Simulation summary

With r2SCAN+rVV10 with HSE06 band edges, we obtain for a MoTeSe/GaS van der Waals heterostructure a conduction band offset ΔEc (positive if lower in GaS) of -0.643 eV.

Calculations on Ba3NdRu2O9 in P6_3/mmc with r2SCAN (remark: 4f levels left out) yield an energy above hull (E_hull) of 0.0 meV/atom, a density of 6.55 g/cm^3 and a net magnetic moment excluding 4f moments of 0.00 μB per formula unit.

With r2SCAN, we obtain for V3WMo3 in P2_1/m an imaginary part of the dielectric constant due to interband transitions at 0.5 eV of 99, an imaginary part of the dielectric constant due to interband transitions at 0.75 eV of 54, an imaginary part of the dielectric constant due to interband transitions at 1 eV of 41, an imaginary part of the dielectric constant due to interband transitions at 1.25 eV of 38, an imaginary part of the dielectric constant due to interband transitions at 1.5 eV of 33 and an imaginary part of the dielectric constant due to interband transitions at 2 eV of 27.

With r2SCAN, we obtain for La4Cu2O in I4/mmm an orbital-resolved DOS at EF for La 5d (eV⁻¹ per La atom) of 1.16, an orbital-resolved DOS at EF for La 4f (eV⁻¹ per La atom) of 0.089, an orbital-resolved DOS at EF for Cu 3d (eV⁻¹ per Cu atom) of 0.14 and an orbital-resolved DOS at EF for O 2p (eV⁻¹ per O atom) of 0.040.